According to r²SCAN+rVV10, GaAlSeS (space group P3m1, #156) has a bulk modulus of 33 GPa.

According to rVV10, Hf2SSe2Te (space group P3m1, #156) has a bulk modulus of 34 GPa.

According to DFT-r2SCAN, Ca2Ir3PtSi4 (space group P-4m2, #115) has a bulk modulus of 161 GPa.

At the PET-OMat-S (machine-learned potential) level, KAgAu2Se2 (space group C2/m) shows a bulk modulus of 11 GPa.

At the DFT-r2SCAN level, Ba3LaPd3Si20 (space group Pm-3n, #223) shows a bulk modulus of 90 GPa.

At the DFT-r2SCAN level, PaTa2B3O12 (space group Fddd, #70) shows a bulk modulus of 263 GPa.

At the DFT-r2SCAN level, YAuAl (space group Pnma, #62) shows a bulk modulus of 101 GPa.

According to DFT-r2SCAN, RaSc(BO3)F2 (space group P-62c, #190) has a bulk modulus of 64 GPa.

At the DFT-r2SCAN level, Be2Sn2As3P (space group C2, #5) shows a bulk modulus of 70 GPa.

At the DFT-r2SCAN level, Y2ScRh5B2 (space group P4/mbm, #127) shows a bulk modulus of 169 GPa.

At the PET-OMat-S (machine-learned potential) level, Pb4Cd2S3Se3 (space group C2/m, #12) shows a bulk modulus of 52 GPa.

According to DFT-r2SCAN, TiCr6P4 (space group P-6m2) has a bulk modulus of 144 GPa.

At the DFT-r2SCAN level, CaAg2SnS4 (space group I222, #23) shows a bulk modulus of 32 GPa.

At the DFT-r2SCAN level, marcasite FeTe2 (space group Pnnm) (at 1.5 GPa) shows a bulk modulus of 105 GPa.

According to r²SCAN+rVV10, CdAs2 (space group P41212, #92) has a bulk modulus of 53 GPa.

At the DFT-r2SCAN level, Fe2As3 (space group R-3c, #167) shows a bulk modulus of 102 GPa.

At the DFT-r2SCAN level, BiIrS2 (space group R-3m, #166) shows a bulk modulus of 97 GPa.

According to rev-vdW-DF2, ZnAl2GeO6 (space group P-3m1) (on the lattice of ZnGa2GeO6) has a bulk modulus of 58 GPa.

According to r²SCAN+rVV10, IrBi4 (space group R-3m, #166) has a bulk modulus of 30 GPa.

At the r²SCAN+U level, Sr2Mn2SnO8 (space group C2/m, #12) shows a bulk modulus of 127 GPa.

According to r²SCAN+rVV10, Ba4BiTe2Br (space group I4/mmm, #139) has a bulk modulus of 29 GPa.

According to r²SCAN+rVV10, La4CoBi2 (space group I4/mmm, #139) has a bulk modulus of 56 GPa.

At the DFT-r2SCAN level, Sr2Rh4InAs3 (space group P-4m2, #115) shows a bulk modulus of 116 GPa.

At the DFT-r2SCAN level, ScNi9Ge2 (space group P4/mmm) shows a bulk modulus of 194 GPa.